Computed values

| Crystal | Symmetry | Functional | Result |
|---|---|---|---|
| GaCuPdBa | R3m, no. 160 | GGA-PBEsol | volume of the unit cell (hexagonal axes, 12 atoms) 271.3 Å³ |
| Ga5Yb | I4/mmm, no. 139 | r²SCAN | volume of the unit cell 464.4 Å³; number of atoms in the cell 24 |
| V4C3H | R-3m, no. 166 | r²SCAN | volume of the unit cell (hexagonal axes, Z = 3) 207.4 Å³; volume per atom 8.640 Å³ |
| La2AlSi | Pmc21 | PET-OMAD-S (machine-learned potential) | volume of the unit cell (Z = 2) 210.5 Å³ |